Simulation summary

Ag4SiS4 in C2 | HSE06 hybrid DFT | calculated minimum vertical gap between the valence and conduction bands 1.78 eV | calculated E_g (with SOC) 1.34 eV
YLaSr2S4 in P2/m | r²SCAN+rVV10 | per-atom electron population of the occupied La(5d) states 2.2 | per-atom electron population of the occupied La(4f) states 0.2 | mean energy of the filled lanthanum 4f states measured from the Fermi level -3.22 eV | per-atom electron population of the occupied Y(4d) states 2.0 | per-atom electron population of the occupied S(3p) states 4.9 | mean energy of the filled sulfur 3p states measured from the Fermi level -4.69 eV
ordered Sc0.5In0.5N in Pmmn, [001] axis strained uniaxially by -3% | r2SCAN meta-GGA | lowest optical phonon frequency at Γ (imaginary shown as negative) 127.6 cm^-1 | lattice thermal conductivity at 300 K, averaged over x, y and z 14.80 W/mK | orientation-averaged phonon thermal conductivity at 300 K for isotopically pure material 14.81 W/mK
TaRhCoZn in F-43m, +2.4% biaxial strain in the (110) plane | DFT (PBEsol) | DOS near E_F (about ±0.2 eV) 0.764 states/eV per atom | average Fermi velocity 2.620 10⁵ m/s | spin polarization near E_F 14.89 % | largest local spin magnetic moment μ_spin 0.408 Bohr magnetons | MCA energy (positive for easy-axis anisotropy) -0.023 meV atom⁻¹ | K_u -0.267 MJ/m³
Y6ON5 in C2/m | r2SCAN meta-GGA | EFG V_zz (O) 0.05 ×10²¹ V/m² | EFG asymmetry (O) 0.95 | O quadrupolar coupling magnitude 0.028 MHz | highest nuclear quadrupole resonance frequency of oxygen 0.008 MHz
Ga2GeO4F2 in Pnma | r2SCAN meta-GGA | maximum phonon frequency 857 cm^-1 | highest zone-center longitudinal optical phonon frequency 856 cm^-1 | average phonon frequency 388 cm^-1 | Debye temperature from the mean phonon frequency 745 K | largest frequency gap in the phonon band structure 82 cm^-1 | zero-point energy (ZPE) 72.2 meV atom⁻¹
CoB(210) with a NbAu2(11-20) overlayer, fit 2 | r²SCAN+rVV10 | ideal work of separation (W_sep) 3.90 J/m^2 | shortest distance across the interface 2.17 Å | work function of NbAu2 minus that of CoB -0.384 eV
NbHfSrNaO6 in P42/mmc | HSE06+BSE | lowest direct exciton binding energy 0.634 eV | n_BSE(589 nm) 2.209
Na2V(SO4)F3 in P-1 | r²SCAN+U | shear modulus 24.9 GPa | E 64.5 GPa | lateral contraction ratio ν 0.30 | D_calc 3.03 g cm⁻³ | bulk modulus −V(∂P/∂V) 51.9 GPa | universal anisotropy index A^U 1.2
Y3PSb2 in I4/mmm, (1 0 0) facet, 8.4 Å thick | DFT-LDA | calculated E_g 0.0 eV
MgZnTe2 in P-4m2 | r²SCAN+rVV10 | maximum phonon frequency 306 cm^-1 | highest zone-center longitudinal optical phonon frequency 306 cm^-1 | average phonon frequency 144 cm^-1 | Debye temperature from the mean phonon frequency 277 K | largest frequency gap in the phonon band structure 55 cm^-1 | zero-point energy (ZPE) 26.8 meV atom⁻¹
Ti4BaO9 in Pmmn, Al-on-Ti substitution, Wyckoff position 4e at (0.25, 0.54, 0.69) | r²SCAN with HSE06 band edges (remark: further charges may be stable) | (1-/2+) level relative to the valence band maximum 1.25 eV | (1-/2+) level's depth below the conduction band minimum 3.18 eV
C14H16N10O8S2 in P-1 | r²SCAN+rVV10 | m_e* 4.50 m_0
ordered Pd2Sn0.5Si0.5 in Pnma | r2SCAN meta-GGA | per-atom electron population of the occupied Si(3p) states 2.7 | mean energy of the filled silicon 3p states measured from the Fermi level -4.63 eV
AgGaO5S in C2/c | r2SCAN meta-GGA | EFG V_zz (S) 1.15 ×10²¹ V/m² | EFG asymmetry (S) 0.14 | S quadrupolar coupling magnitude 1.93 MHz | highest nuclear quadrupole resonance frequency of sulfur 0.966 MHz
LaMg5Pt2 in Immm | r2SCAN meta-GGA | interband contribution to ε_2 at 0.5 eV 86 | interband contribution to ε_2 at 0.75 eV 62 | interband contribution to ε_2 at 1 eV 39 | interband contribution to ε_2 at 1.25 eV 24 | interband contribution to ε_2 at 1.5 eV 20 | interband contribution to ε_2 at 2 eV 11
Cr2LuNaO8 in I-4m2 | r²SCAN shifted to the HSE06 gap | ordinary index n_o at 589 nm (E ⊥ c) 2.20 | refractive index n in the crystallographic c direction at λ = 589 nm 2.32
C4H14Cl2N2OV in C2/c | r²SCAN+rVV10 | per-atom electron population of the occupied N(2p) states 3.6 | centroid of the occupied N 2p PDOS (E_VBM = 0) -5.86 eV | per-atom electron population of the occupied H(1s) states 0.6 | centroid of the occupied H 1s PDOS (E_VBM = 0) -6.05 eV | per-atom electron population of the occupied V(3d) states 3.2 | centroid of the occupied V 3d PDOS (E_VBM = 0) -3.00 eV
β-GaS in P63/mmc, (0001) surface, ending in S over Ga, from the bulk band edges | HSE06 hybrid DFT | CBM depth below vacuum 3.7 eV
ordered BaAgAs0.5P0.5 in P-6m2 | r²SCAN+rVV10 | specific heat at constant volume at 298 K 0.243 kJ/(kg K)
rutile TiO2 in P42/mnm, interstitial Mg, in the growth that favours it most | r²SCAN with HSE06 band edges (remark: further charges may be stable) | defect formation energy with E_F halfway between the VBM and CBM -0.93 eV
SrTiO2(TeO3) in P21/c | r2SCAN meta-GGA | cell volume per atom 16 A^3/atom
ScSn in I41/amd | r2SCAN meta-GGA | shear modulus 52.1 GPa | E 128 GPa | lateral contraction ratio ν 0.23 | D_calc 6.00 g cm⁻³ | bulk modulus −V(∂P/∂V) 76.8 GPa | universal anisotropy index A^U 0.79
PuZnKO5 in C2/c | r2SCAN meta-GGA | cell volume per atom 16 A^3/atom
InSe3 in P1, S-on-Se substitution, at (0.56, 0.9, 0.86), Wyckoff 1a | r²SCAN+rVV10 with HSE06 band edges (remark: further charges may be stable) | unpaired-spin count for q = +1 1 | unpaired-spin count for q = 0 0.00 | unpaired-spin count for q = -2 0.00
PbVTeO6 in P-31c | r²SCAN+U | magnetic moment 0.0 μ_B/atom
Pu3CeK4O12 in P-1 | r2SCAN meta-GGA | E above hull 39 meV atom⁻¹ | crystal binding energy relative to isolated atoms 5.35 eV atom⁻¹ | D_calc 6.44 g cm⁻³ | formation enthalpy with spin-orbit coupling -2.851 eV atom⁻¹
YZnSbO in P4/nmm | r2SCAN meta-GGA | r2SCAN-calculated gap in the absence of spin-orbit effects 0.48 eV
tetragonal YOF | r2SCAN meta-GGA | E above hull 114 meV atom⁻¹ | crystal binding energy relative to isolated atoms 6.71 eV atom⁻¹ | D_calc 5.01 g cm⁻³ [experiment: YOF (rhombohedral, R-3m): density 5.23 g/cm³ (powder, X-ray density, X-ray diffraction)]
ordered Mg0.2Zn0.8Se0.6Te0.4 in Cm | PBEsol+D3 (remark: doubtful: it includes the strain energy of another functional's geometry) | heat of formation -0.5 eV atom⁻¹
ScCuSrSe2S in Cmcm, self-localized hole | r2SCAN meta-GGA (remark: no self-trapped carrier was found) | E_trap 0.00 eV
WVZrSi6 in Fmm2 | r2SCAN meta-GGA | e-ph coupling constant 0.348 | electron mean free path at 300 K 8.331 nm